{"compound": "CaGe2Te3", "space_group": "Immm", "method": "r2SCAN meta-GGA", "cell volume [Å³]": 347.0, "number of atoms in the cell": 12}
{"compound": "Tl2CdTiO4", "space_group": "I-4", "method": "BEEF-vdW", "cell volume (Z = 2) [Å³]": 315.1, "volume per atom [Å³]": 19.70}
{"compound": "V5Al", "space_group": "Cmmm", "method": "r2SCAN meta-GGA", "cell volume [Å³]": 167.4, "number of atoms in the cell": 12}
{"compound": "CaLaMnNbO6", "space_group": "Pc", "method": "r2SCAN+U", "cell volume (20 atoms) [Å³]": 256.4}
{"compound": "Gd2Rh3Al", "space_group": "R-3m", "method": "r2SCAN meta-GGA", "cell volume (hexagonal axes) [Å³]": 323.1, "number of formula units Z": 3}
{"compound": "Pt3Au", "space_group": "C2/c", "method": "DFT (PBEsol)", "cell volume (Z = 4) [Å³]": 247.5}
{"compound": "B3P2N", "space_group": "Cmc21", "method": "r2SCAN meta-GGA", "cell volume [Å³]": 232.4, "number of atoms in the cell": 24}
{"compound": "HfPdSi2", "space_group": "Pmc21", "method": "DFT (PBEsol)", "cell volume [Å³]": 126.5, "number of atoms in the cell": 8, "volume per atom [Å³]": 15.81}
{"compound": "Co10Pt5Ni", "space_group": "Pm", "method": "DFT (PBEsol)", "cell volume (16 atoms) [Å³]": 192.8}
{"compound": "GaB2P3", "space_group": "Imm2", "method": "HSE06 hybrid DFT", "cell volume (Z = 2) [Å³]": 169.1}
{"compound": "Fe3GaN", "space_group": "Pm-3m", "method": "RPBE", "remark": "doubtful: a missing or small moment may come from starting with too little spin, or none", "cell volume (Z = 1) [Å³]": 53.46}
{"compound": "RbPN2", "space_group": "Fd-3m", "method": "DFT (PBEsol)", "cell volume (Z = 8) [Å³]": 420.6}
{"compound": "PbCuF4", "space_group": "I4/mcm", "method": "r2SCAN+U", "cell volume [Å³]": 352.8, "number of formula units Z": 4}
{"compound": "Ti5Al2Sb", "space_group": "I4/mcm", "method": "r2SCAN meta-GGA", "cell volume [Å³]": 556.8, "number of atoms in the cell": 32}
{"compound": "Ir4S3OCl4", "space_group": "P3m1", "method": "rVV10", "cell volume [Å³]": 228.7, "number of atoms in the cell": 12}
{"compound": "AuAl5Si4", "space_group": "P3", "method": "r2SCAN meta-GGA", "cell volume [Å³]": 1487, "number of atoms in the cell": 80}
{"compound": "ZrAgCuAl", "space_group": "P4mm", "method": "r2SCAN meta-GGA", "cell volume [Å³]": 66.00, "number of formula units Z": 1}
{"compound": "anatase TiO2", "space_group": "I41/amd", "method": "RPBE", "cell volume [Å³]": 144.1, "number of atoms in the cell": 12}
{"compound": "ZrSi5C2Ge4", "space_group": "Cm", "method": "r2SCAN meta-GGA", "cell volume (Z = 2) [Å³]": 436.9}
{"compound": "Ti2NiZn", "space_group": "P4/mmm", "method": "r2SCAN meta-GGA", "cell volume (Z = 1) [Å³]": 57.84}
{"compound": "YbRu2Ge2", "space_group": "I4/mmm", "method": "r2SCAN meta-GGA", "cell volume [Å³]": 177.0, "number of atoms in the cell": 10}
{"compound": "C13H15F5OZn", "space_group": "P-1", "method": "r2SCAN+rVV10", "cell volume [Å³]": 665.0, "number of formula units Z": 2}
{"compound": "Pt8Ni2ZnHg", "space_group": "I4/mmm", "method": "r2SCAN meta-GGA", "cell volume [Å³]": 354.1, "number of formula units Z": 2}
{"compound": "Sr3Y2MoO9", "space_group": "P-3m1", "method": "HSE06 hybrid DFT", "cell volume (Z = 1) [Å³]": 221.9}
{"compound": "MnB4", "space_group": "P21/c", "method": "HSE06+D3", "cell volume (20 atoms) [Å³]": 138.8}
{"compound": "Sr3EuO4", "space_group": "Cmmm", "method": "r2SCAN+rVV10", "cell volume [Å³]": 267.7, "number of formula units Z": 2}
{"compound": "PdNi5", "space_group": "P-62m", "method": "EAM (force field)", "cell volume (Z = 1) [Å³]": 70.40, "volume per atom [Å³]": 11.73}
{"compound": "Mg2GeSiAs4", "space_group": "I-4", "method": "HSE06 hybrid DFT", "cell volume [Å³]": 385.0, "number of formula units Z": 2}
{"compound": "CuAu3", "space_group": "I4/mmm", "method": "r2SCAN meta-GGA", "cell volume (8 atoms) [Å³]": 129.2, "volume per atom [Å³]": 16.15}
{"compound": "MnIn15Sb8P8", "space_group": "C2", "method": "r2SCANh", "cell volume (Z = 2) [Å³]": 1890}
{"compound": "KNaCo2Cl6", "space_group": "C2/c", "method": "r2SCAN+U+rVV10", "cell volume [Å³]": 1096, "number of formula units Z": 4, "volume per atom [Å³]": 27.41}
{"compound": "Lu4Hf3O12", "space_group": "P-1", "method": "r2SCAN meta-GGA", "cell volume (38 atoms) [Å³]": 476.9, "volume per atom [Å³]": 12.55}